With r2SCAN, we obtain for Ca2Rh2Al (Immm) a plasma frequency ωp of 4.9 eV, a ⟨v_F²⟩^(1/2) of 0.65 ×10⁶ m/s, a ħω_ln of 14 meV, an α²F(ω)/ω-weighted RMS phonon energy of 18 meV, a product λ⟨ω²⟩ of electron-phonon coupling strength and mean-square phonon energy of 88 meV² and a phonon energy at 50% of the integrated e-ph coupling strength λ of 13 meV.